1. Hf6In2N (#164): r2SCAN+SOC unit-cell volume (Z = 1) 175.2 Å³
2. NaCu3TiSe4 (#215): DFT-PBE volume of the unit cell (9 atoms) 207.4 Å³
3. HfMoN2 (#62): DFT (r2SCAN) conventional cell volume (Z = 4) 173.4 Å³
4. PuSbOS2 (#11): r2SCAN+rVV10 unit cell volume (Z = 2) 196.8 Å³
5. LuZrZnCd (#139): hybrid DFT (HSE06) cell volume (Z = 4) 345.5 Å³
6. ScI (#129): r2SCAN+rVV10 unit cell volume (Z = 2) 115.0 Å³
7. NaAuF4 (#140): hybrid DFT (HSE06) volume of the unit cell (Z = 4) 344.6 Å³, volume per atom 14.36 Å³
8. Ti3Sn (#221): DFT (r2SCAN) conventional cell volume (Z = 1) 71.70 Å³, volume per atom 17.93 Å³